Simulation summary

| crystal | functional | lattice mismatch strain on 4H-SiC(0001) (best symmetry-preserving match) [%] | epitaxial strain on 4H-SiC(0001) at the optimal symmetry-conserving simple lattice match [%] | misfit strain for the best simple match to 4H-SiC(0001) [%] |
|---|---|---|---|---|
| pyrochlore Ti2Bi2O7 | r²SCAN | 15.7 | 15.7 | 15.7 |